ZnPd2La [R-3m] by r2SCAN -> bulk modulus 88 GPa
PdK2Te3O12 [R-3m] by r2SCAN -> bulk modulus 116 GPa
NiAs-type PtSb by r2SCAN -> bulk modulus 137 GPa
Y4ScRh5 [P4/mmm] by r2SCAN -> bulk modulus 122 GPa